DFT results

DFT-PBEsol gives C16 Zr2Ni [I4/mcm] (+2.25% uniaxial strain along [110], other dimensions held) a lowest optical phonon at the zone centre (negative if imaginary) of 120.7 cm⁻¹.
r2SCAN+rVV10 predicts that TlPaBr6 [R-3] has a distance to the next valence band of 0.38 eV.
a learned potential, on a structure that the potential relaxed and DFT didn't gives NaZr3Nb9C3N6S6 [P31m] a volume by a learned potential, on a structure that it relaxed and DFT didn't of 14.24 Å³ per atom, a formation energy by a learned potential, on a structure that it relaxed and DFT didn't of -1.282 eV per atom and an energy above rivals by a learned potential, on a structure that it relaxed and DFT didn't of 59 meV per atom.
DFT-r2SCAN gives Sc2SbSe [Pmmn] a resistivity at 300 K (a) of 34 μΩ cm, a resistivity at 300 K (b) of 17 μΩ cm and a resistivity at 300 K (c) of 29 μΩ cm.
DFT-r2SCAN gives AgPd2O4 [C2/m] a states at the Fermi level per eV per atom of its element (Ag 4d) of 0.066, a states at the Fermi level per eV per atom of its element (Pd 4d) of 0.69 and a states at the Fermi level per eV per atom of its element (O 2p) of 0.34.
PBEsol+DMFT at 600 K with U = 7.1 eV and a fixed double counting predicts that Hf2Nb2Fe4Ge3Si4 [I4/mmm] (u: 7.1, double counting: fixed, kelvin: 600) has a magnetic ions' share of the states at the poorer edge of the gap by DMFT, taken as 0 if there is no gap or a wide band sets it of 0.00 %.
r2SCAN+U predicts that Ba2YCoO5 [P21] has a largest spin moment within a sphere of 2.70 μB and a best other order less best altermagnet of -60 meV per magnetic atom.
HSE06 with spin–orbit coupling predicts that the AlxGa1−xAs (x = 0.875)/germanium heterojunction, (110) orientation, at the in-plane lattice constant of Al0.875Ga0.125As has a hole barrier from the first layer into the second of -1.186 eV, a calculated first layer's gap of 1.983 eV and a calculated second layer's gap of 0.673 eV.
r2SCAN with HSE06 band edges gives Yb3Ge5/germanium(110) (remark: this method failed a lab check: a barrier's change between two nitrides or other such compounds on Si or Ge) an electron barrier of 0.549 eV and a hole barrier of 0.103 eV.
DFT-r2SCAN gives La2Ni3RhSn4 [P-4m2] a site moments (Rh) of 0.29 μB.
DFT-r2SCAN predicts that zinc tantalate (ZnTa2O6) [Imm2] has a field gradient Vzz (Zn) of -2.46 ×10²¹ V/m², a field gradient's asymmetry (Zn) of 0.18, a quadrupole coupling size (Zn) of 7.26 MHz, a highest NQR line (Zn) of 2.16 MHz, a field gradient Vzz (Ta) of -10.5 ×10²¹ V/m² and a field gradient's asymmetry (Ta) of 0.73.
DFT-r2SCAN gives PtGeSb [P21/c] a states at the Fermi level of 0.019 per eV per atom.
DFT-r2SCAN gives V2FePt8 [C2/m] a field gradient Vzz (V) of -1.66 ×10²¹ V/m², a quadrupole coupling size (V) of 2.08 MHz, a highest NQR line (V) of 0.443 MHz, a field gradient Vzz (Fe) of -1.79 ×10²¹ V/m² and a field gradient's asymmetry (Fe) of 0.52.
DFT-PBEsol gives La2Tl2SSe3 [P3m1] a static dielectric constant of 21.
r2SCAN+U predicts that CaCo3(P2O7)2 [P21/c] has a mean Bader basin volume (Ca) of 12.7 Å³, a mean Bader basin volume (Co) of 9.3 Å³, a mean Bader basin volume (P) of 2.8 Å³ and a mean Bader basin volume (O) of 14.0 Å³.
r2SCAN with spin–orbit coupling gives n-type carriers in Ba2Zn2Bi2O [P63/mmc] (remark: The undoped crystal's own electrons and holes change the coefficient by 10 μV/K or more up to 10¹⁸ per cm³ at 300 K, up to 10¹⁹ at 600 K and up to 10¹⁹ at 900 K, and the second set's often at heavier doping and lower temperature too. Those values hang on the gap, and on giving electrons and holes the same relaxation time. r2SCAN can close a real gap) a Seebeck coefficient at 900 K (doping 1e+18 per cm³) of -83 μV/K, a Seebeck coefficient at 900 K (doping 1e+19 per cm³) of -144 μV/K and a Seebeck coefficient at 900 K (doping 1e+20 per cm³) of -183 μV/K.
AM05 gives CaAgAs [P-6m2] a density of states within about 0.2 eV of the Fermi level of 0.254 states/eV per atom and a mean Fermi velocity of 4.115 10⁵ m/s.
r2SCAN+rVV10 with dielectric-dependent hybrid r2SCAN band edges predicts that a tetragonal silver aluminum selenide (110)/tetragonal AlInP2(100) [zincblende (110)] stack, coincidence cell 2 (remark: this method missed its lab check) has a valence offset (film less substrate) of -0.50 eV and a conduction offset (film less substrate) of -0.09 eV.
DFT-r2SCAN gives BaAgGe [Imm2] a formation energy of -0.5 eV/atom.
r2SCAN+rVV10 predicts that MgHg2Se2S [Cmc21] has a volume of 27 Å³/atom.
WC gives AuInGeSe4 [I-4] a shear modulus (Hill average) of 15.68 GPa, a Young's modulus (Hill average) of 41.49 GPa, an elastic constant C11 of 54.08 GPa, an elastic constant C12 of 36.26 GPa and an elastic constant C13 of 30.46 GPa.
DFT-r2SCAN gives the (10-12) face of scandium monoselenide (ScSe) [P63/mmc] a work function of 2.9 eV.
r2SCAN+rVV10 with HSE06 band edges predicts that Te vacancy in Ag2HgGeTe3S [Cm] (site 4b at 0.38 0.27 0.28, in the growth that favours it most) has a formation energy with Fermi level at valence band top (charge -2) of 2.27 eV.
DFT-r2SCAN gives Ca3Ti2O7 [Pbcn] a field gradient Vzz (Ti) of -1.57 ×10²¹ V/m², a field gradient's asymmetry (Ti) of 0.66, a quadrupole coupling size (Ti) of 9.38 MHz and a highest NQR line (Ti) of 1.92 MHz.